Calculated properties

Formula, Space group, Case, Method, Remark, Result
MnO5Ra3, "I4/mcm, tetragonal", -, hybrid DFT (HSE06), -, calculated lowest direct bandgap 2.72 eV; calculated band gap including spin-orbit coupling 2.67 eV
AsP3Si2Zn2, "C2, monoclinic", -, r2SCAN + SOC, -, "σ/τ (undoped, best-conducting axis, 900 K) 0.0011 ×10¹⁸ per Ω m s; undoped conductivity-to-relaxation-time ratio in the second most conductive principal direction at 900 K 0.00093 ×10¹⁸ per Ω m s; undoped σ/τ along the least conducting axis at 900 K 0.00089 ×10¹⁸ per Ω m s"
N4NbTi3, "I4/mmm, tetragonal", -, PBEsol with the coupling to phonons, -, Sommerfeld coefficient 15.76 mJ/(mol K²)
CaSn4Te5, I4/mmm, -, rev-vdW-DF2, -, heat of formation -0.58 eV atom⁻¹
CrCsF6Sr, "Imma, orthorhombic", -, r2SCAN+U, -, EFG tensor eigenvalue V_zz for Cs 6.07 ×10²¹ V/m²; asymmetry parameter η of the Cs EFG tensor 0.49; magnitude of the Cs quadrupole coupling constant 0.504 MHz; highest zero-field quadrupole resonance frequency of the Cs nuclei 0.105 MHz; EFG tensor eigenvalue V_zz for Sr 8.80 ×10²¹ V/m²; asymmetry parameter η of the Sr EFG tensor 0.80
ordered Hf0.5Ti0.5S2, "P2/m, monoclinic", -, r2SCAN+rVV10, -, average phonon frequency of the Hf atoms 109 1/cm; average phonon frequency of the Ti atoms 189 1/cm; average phonon frequency of the S atoms 258 1/cm
FeHfI6, P-31c, -, r2SCAN+rVV10, -, volume 36.5 Å³/atom
O6SrV2, "C2/m, monoclinic", molybdenum substitutional on vanadium, hybrid DFT (HSE06), "The perfect crystal gains by a distortion that a defect or a carrier set off in another calculation, so it is probably unstable at 0 K, and these numbers are for the undistorted form", ε(+/0) − E_v 3.02 eV; E_c − ε(+/0) 0.98 eV
Ni2YZn4, "P42/mnm, tetragonal", -, DFT (r2SCAN), -, spectral extent of optical hyperbolicity 0.00 eV; average interband ε₂ between 800 and 2500 nm 41
HfO4W, "Cmmm, orthorhombic", "(100) face, 13.5 Å film", rev-vdW-DF2, -, work function 4.90 eV
As2Dy2Ni, "P63/mmc, hexagonal", n-type conduction, hybrid DFT (HSE06), -, "Seebeck coefficient (1e+18 cm⁻³ doping, 900 K) -25 μV K⁻¹; Seebeck coefficient (1e+19 cm⁻³ doping, 900 K) -25 μV K⁻¹; Seebeck coefficient (1e+20 cm⁻³ doping, 900 K) -27 μV K⁻¹; Seebeck coefficient (1e+21 cm⁻³ doping, 900 K) -37 μV K⁻¹"
SnVO(PO4), P-1, -, r2SCAN+U, -, highest magnetic moment on any atom 1.53 μ_B; magnetic polarization J 0.00 T; energy change from FM to the most stable non-FM ordering -1 meV per magnetic atom
Cr3Ga2Mo3, "R32, rhombohedral", -, DFT (r2SCAN), -, second-order elastic constant C11 301 GPa; second-order elastic constant C12 86.4 GPa; second-order elastic constant C13 99.3 GPa; second-order elastic constant C33 308 GPa; second-order elastic constant C44 126 GPa; second-order elastic constant C14 16.0 GPa
MgVO3, Cmcm, -0.8% biaxial strain in the (100) plane, HISS, -, softest optical mode frequency at q = 0 (negative if unstable) 96.71 1/cm
TaNbCo2Al4, P-4m2, -, AM05, -, average DOS within approximately ±0.2 eV of the Fermi level 0.617 states/eV per atom
Al8Sc3Ti, "R3m, rhombohedral", -, DFT (r2SCAN), -, first-neighbor distance r(Al–Al) 2.62 Å; nearest-neighbour Sc–Al distance 3.05 Å; nearest-neighbour Ti–Al distance 3.08 Å
NbPt14Zn, "P4/mmm, tetragonal", -, DFT (r2SCAN), -, ρλ figure of merit along the worst transport axis 10.5 ×10⁻¹⁶ Ω m²
Ag2BiMg3, "P4/mmm, tetragonal", -, DFT (r2SCAN), -, spectral reflectance R(λ) at 450 nm 76 %; spectral reflectance R(λ) at 550 nm 84 %; spectral reflectance R(λ) at 633 nm 83 %; spectral reflectance R(λ) at 650 nm 82 %
KSn3As3, Pnma, -, r2SCAN+rVV10, -, crystallographic density D_x 5.08 g/cm3; E_hull (compound itself excluded from the hull) -30 meV atom⁻¹; atomisation energy per atom 3.23 eV atom⁻¹
AgCrS2Se2Sn, "Imm2, orthorhombic", -, DFT (r2SCAN), -, phonon band centre 178 1/cm; Debye temperature from the mean phonon frequency 341 K; widest phononic band gap 8 1/cm; vibrational energy at 0 K 33.0 meV atom⁻¹; specific heat at constant volume at 298 K 0.324 J g⁻¹ K⁻¹
CuMgPd2, "I4/mmm, tetragonal", -, DFT (r2SCAN), -, unscreened free-electron (Drude) plasma energy 5.36 eV; minimum unscreened ħω_p over polarizations 5.16 eV; localised surface plasmon Q factor (−ε_1/ε_2) for 633 nm light 0.57; solar absorptivity of the opaque material 35 %; daylight transmittance of a 10 nm film 29 %; spectral extent of optical hyperbolicity 0.00 eV
S4SrTb2, "Pnma, orthorhombic", at 600 K, DFT (r2SCAN), -, median speed of heat-carrying phonons along the lowest-κ direction 1.5 km/s; κ-weighted median phonon lifetime for transport along the least conductive direction 6.2 ps
a-Ge40As25S35 (at.%), -, -, DFT (r2SCAN), a learned potential made the glass, DC dielectric constant 16.915
LaIr2GaSi, P4/nmm, -, DFT (r2SCAN), -, real part ε_1 of the complex permittivity for 633 nm light 2.9; imaginary part of the dielectric constant at a wavelength of 633 nm 15